| Crystal | Symmetry | Theory | Result |
|---|---|---|---|
| AlCr2 | No. 140 | r2SCAN | cell volume (12 atoms) 158.4 Å³; volume per atom 13.20 Å³ |
| NiZrScSi2 | No. 12 | r2SCAN | cell volume 319.6 Å³; number of atoms in the cell 20 |
| NiCu2Sn2 | P-6m2 | MACE-MPA-0 (machine-learned potential) | cell volume (5 atoms) 83.64 Å³; volume per atom 16.73 Å³ |
| CsH2I | No. 59 | HSE06+D3 | cell volume 254.8 Å³; number of formula units Z 2 |
| GeTe2 | I4/mcm | PET-MAD-S 1.6 (machine-learned potential) | cell volume (12 atoms) 338.1 Å³ |
| TiV2 | P63/mmc | r2SCAN | cell volume (12 atoms) 178.8 Å³ |
| B1 RbCl | - | PBEsol | cell volume (8 atoms) 280.2 Å³ |
| Cu2O | Pn-3m | PBEsol+U | cell volume (6 atoms) 74.34 Å³; volume per atom 12.39 Å³ |
| FeLaCN | No. 129 | PET-OMat-S (machine-learned potential) | cell volume 97.86 Å³; number of formula units Z 2 |
| Ni2LiSbO6 | No. 146 | r2SCAN | cell volume (hexagonal axes, Z = 3) 295.8 Å³ |
| Cd2Pb4Se5Te | No. 164 | optB88-vdW | cell volume (12 atoms) 353.1 Å³ |
| Nb32Ge15C | No. 8 | r2SCAN | cell volume (96 atoms) 1620 Å³ |